Calculated properties

compound	space group	case	functional	result
Sn4S2TeSe	Pm	-	DSH	calculated energy band gap 0.75 eV
SnGa2Ni2	P-3m1	-1.5% biaxial strain in the (0001) plane	LDA	volume 14.3 Å³/atom